DFT results

compound; space group; system; method; remark; result
Mn3Al5; Cmmm; -1.5% biaxial strain in the (001) plane; PET-OMat-S (machine-learned potential); -; "total energy per atom referenced to zero strain 3.737 meV per atom; average in-plane stress (σxx + σyy)/2 (tensile > 0) -2.948 GPa"
ThK2Br6; P-31m, No. 162; -1% strain applied along the [11-20] axis; r²SCAN+D3(BJ); -; "total energy per atom referenced to zero strain 0.160 meV per atom; uniaxial stress (+ tensile, − compressive) -0.129 GPa"
rock-salt NbC; -; [110], [001] shear strain component = +5.4%; PET-OMat-S (machine-learned potential); -; "total energy per atom referenced to zero strain 12.38 meV per atom; shear stress σs 6.868 GPa"
Hf4Zr4Mo3WIr4; P-43m; -1.5% biaxial strain in the (001) plane; PET-MAD-S 1.6 (machine-learned potential); -; "total energy per atom referenced to zero strain 8.215 meV per atom; average in-plane stress (σxx + σyy)/2 (tensile > 0) -5.145 GPa"
GePb2Si2C4Sn; P1, No. 1; -0.5% strain applied along the [001] axis; DFT (PBEsol); -; "total energy per atom referenced to zero strain 0.253 meV per atom; uniaxial stress (+ tensile, − compressive) -1.009 GPa"
rhombohedral InSe; -; under biaxial strain of -3% in the (0001) plane; PET-OMat-S+D3(BJ) (machine-learned potential); -; "total energy per atom referenced to zero strain 12.88 meV per atom; average in-plane stress (σxx + σyy)/2 (tensile > 0) -2.497 GPa"
NbTaZr2Ge2; Immm, No. 71; under biaxial strain of -1.5% in the (001) plane; PET-OMat-S (machine-learned potential); -; "total energy per atom referenced to zero strain 8.904 meV per atom; average in-plane stress (σxx + σyy)/2 (tensile > 0) -5.089 GPa"
ordered HgS0.2Te0.8; Imm2, No. 44; under biaxial strain of +3% in the (010) plane; GAM; -; "total energy per atom referenced to zero strain 9.451 meV per atom; average in-plane stress (σxx + σyy)/2 (tensile > 0) 1.395 GPa"
Ag2In2SeS3; C2; +1% biaxial strain in the (001) plane; DFT (PBEsol); -; "total energy per atom referenced to zero strain 0.941 meV per atom; average in-plane stress (σxx + σyy)/2 (tensile > 0) 0.612 GPa"
Mg4ZnS3Se2; R3m; +1% biaxial strain in the (0001) plane; r2SCAN meta-GGA; -; "total energy per atom referenced to zero strain 1.611 meV per atom; average in-plane stress (σxx + σyy)/2 (tensile > 0) 1.091 GPa"
Al6N5P; P31m, No. 157; under biaxial strain of -1.2% in the (0001) plane; DFT (PBEsol); -; "total energy per atom referenced to zero strain 4.191 meV per atom; average in-plane stress (σxx + σyy)/2 (tensile > 0) -4.771 GPa"
Cu5Pd3; Cmmm, No. 65; +0.8% strain applied along the [001] axis; r2SCAN meta-GGA; -; "total energy per atom referenced to zero strain 0.173 meV per atom; uniaxial stress (+ tensile, − compressive) 0.512 GPa"
VPO5; P42/mbc, No. 135; +2% strain applied along the [001] axis; vdW-DF3-opt1; -; "total energy per atom referenced to zero strain 2.634 meV per atom; uniaxial stress (+ tensile, − compressive) 3.486 GPa"
Al2GaInN4; P-42m, No. 111; under biaxial strain of +2.4% in the (110) plane; PET-OMat-S (machine-learned potential); -; "total energy per atom referenced to zero strain 15.17 meV per atom; average in-plane stress (σxx + σyy)/2 (tensile > 0) 8.110 GPa"
ZnLi2Br2I2; P1, No. 1; ε = +2% along [010], all other strain components zero; MACE-MPA-0 (machine-learned potential); -; "total energy per atom referenced to zero strain 0.759 meV per atom; uniaxial stress (+ tensile, − compressive) 0.365 GPa"
Mg4K2Cs2SbAs3; I4mm, No. 107; under biaxial strain of -1.5% in the (001) plane; DFT (PBEsol); -; "total energy per atom referenced to zero strain 2.223 meV per atom; average in-plane stress (σxx + σyy)/2 (tensile > 0) -0.801 GPa"
CdZn4Se3Te2; Cm; +1.6% biaxial strain in the (001) plane; DFT (PBEsol); -; "total energy per atom referenced to zero strain 3.141 meV per atom; average in-plane stress (σxx + σyy)/2 (tensile > 0) 1.218 GPa"
AlFe2Zr2; Immm, No. 71; +1.5% strain applied along the [100] axis; EAM (force field); -; "total energy per atom referenced to zero strain 0.856 meV per atom; uniaxial stress (+ tensile, − compressive) 1.141 GPa"
Ag2CO3; P21/m; +0.75% biaxial strain in the (010) plane; PET-OMat-S+D3(BJ) (machine-learned potential); -; "total energy per atom referenced to zero strain 0.365 meV per atom; average in-plane stress (σxx + σyy)/2 (tensile > 0) 0.621 GPa"
ordered Ge0.625Si0.375; Cm, No. 8; (010) in-plane biaxial strain of +2%, no out-of-plane cell relaxation; Tersoff (force field); -; "total energy per atom referenced to zero strain 10.77 meV per atom; average in-plane stress (σxx + σyy)/2 (tensile > 0) 3.812 GPa"
rock-salt CdO; -; +2.25% strain applied along the [001] axis; DFT-LDA; -; "total energy per atom referenced to zero strain 2.760 meV per atom; uniaxial stress (+ tensile, − compressive) 3.139 GPa"
Pb2IrCa; Cmcm, No. 63; under biaxial strain of -2% in the (001) plane; PET-OMAD-S (machine-learned potential); -; "total energy per atom referenced to zero strain 4.897 meV per atom; average in-plane stress (σxx + σyy)/2 (tensile > 0) -1.736 GPa"
Pd4SrO8; R-3m, No. 166; under biaxial strain of +3% in the (0001) plane; BEEF-vdW; -; "total energy per atom referenced to zero strain 15.90 meV per atom; average in-plane stress (σxx + σyy)/2 (tensile > 0) 5.317 GPa"
InGa2AlO6; R-3; +1.5% biaxial strain in the (0001) plane, other dimensions held; r2SCAN meta-GGA; -; "total energy per atom referenced to zero strain 8.017 meV per atom; average in-plane stress (σxx + σyy)/2 (tensile > 0) 7.902 GPa"
ZrSi2C3; Imm2, No. 44; ε = +3% along [010], all other strain components zero; PET-OMAD-S (machine-learned potential); -; "total energy per atom referenced to zero strain 10.91 meV per atom; uniaxial stress (+ tensile, − compressive) 9.215 GPa"
chalcopyrite ZnSiP2; I-42d; -3% uniaxial strain along [110], other dimensions held; vdW-DF2; -; "total energy per atom referenced to zero strain 8.997 meV per atom; uniaxial stress (+ tensile, − compressive) -4.754 GPa"
C10H18Br2N4S2Sn; P-1, No. 2; +1.2% strain applied along the [010] axis; PET-MAD-S 1.6+D3(BJ) (machine-learned potential); doubtful: the cells may differ in a second way, such as a distortion that only some of them made, so their differences needn't come from the stated change; total energy per atom referenced to zero strain -0.267 meV per atom
HgZnMg4As4; P3m1, No. 156; -3% strain applied along the [0001] axis; PET-MAD-S 1.6+D3(BJ) (machine-learned potential); -; "total energy per atom referenced to zero strain 5.617 meV per atom; uniaxial stress (+ tensile, − compressive) -2.925 GPa"
GaAlIn2As2Sb2; Pm, No. 6; under biaxial strain of -3% in the (001) plane; DFT (PBEsol); -; "total energy per atom referenced to zero strain 16.14 meV per atom; average in-plane stress (σxx + σyy)/2 (tensile > 0) -3.118 GPa"
Cu2AgNi; P2/m, No. 10; under biaxial strain of -1% in the (100) plane; SevenNet-0 (machine-learned potential); -; "total energy per atom referenced to zero strain 1.842 meV per atom; average in-plane stress (σxx + σyy)/2 (tensile > 0) -2.303 GPa"
Al5Ni4Co; P3m1, No. 156; under biaxial strain of -3.6% in the (0001) plane; MACE-MPA-0 (machine-learned potential); -; "total energy per atom referenced to zero strain 27.63 meV per atom; average in-plane stress (σxx + σyy)/2 (tensile > 0) -10.38 GPa"
Li2CdI4; P-42m; -1.2% biaxial strain in the (001) plane; r2SCAN meta-GGA; -; "total energy per atom referenced to zero strain 0.377 meV per atom; average in-plane stress (σxx + σyy)/2 (tensile > 0) -0.140 GPa"